Q: What does DFT-r2SCAN give for Tl2C2O4 (P21/c)?
A: The elastic constant (C46) is 0.1 GPa.

Q: What does DFT-r2SCAN give for TiCoNiZn (No. 216)?
A: The elastic constant (C11) is 239 GPa, the elastic constant (C12) is 136 GPa and the elastic constant (C44) is 118 GPa.

Q: What does DFT-r2SCAN give for CeCuS2 (P21/c)?
A: The elastic constant (C11) is 102 GPa, the elastic constant (C12) is 55.0 GPa, the elastic constant (C13) is 47.7 GPa, the elastic constant (C22) is 150 GPa, the elastic constant (C23) is 45.0 GPa and the elastic constant (C33) is 123 GPa.

Q: What does DFT-r2SCAN give for Ca3W3N5 (No. 2)?
A: The elastic constant (C44) is 51.9 GPa, the elastic constant (C55) is 62.5 GPa, the elastic constant (C66) is 44.8 GPa, the elastic constant (C14) is -14.3 GPa, the elastic constant (C15) is -1.4 GPa and the elastic constant (C16) is 12.4 GPa.

Task: estimate the DFT-r2SCAN result for MgIrTaO6 (No. 102).
Answer: elastic constant (C11) 262 GPa, elastic constant (C12) 180 GPa, elastic constant (C13) 143 GPa, elastic constant (C33) 363 GPa, elastic constant (C44) 103 GPa and elastic constant (C66) 194 GPa

Q: What does r2SCAN+U give for Mn4Ta2O9 (No. 9)?
A: The elastic constant (C44) is 59.8 GPa, the elastic constant (C55) is 59.4 GPa, the elastic constant (C66) is 68.7 GPa, the elastic constant (C15) is 2.5 GPa, the elastic constant (C25) is 16.0 GPa and the elastic constant (C35) is 6.4 GPa.

Q: What does r2SCAN+rVV10 give for La6PtSe3S2 (No. 12)?
A: The elastic constant (C44) is 62.0 GPa, the elastic constant (C55) is 28.5 GPa, the elastic constant (C66) is 27.8 GPa, the elastic constant (C15) is 13.2 GPa, the elastic constant (C25) is -9.2 GPa and the elastic constant (C35) is -8.3 GPa.

Q: What does DFT-r2SCAN give for Ti5WC6 (No. 12)?
A: The elastic constant (C46) is 14.5 GPa.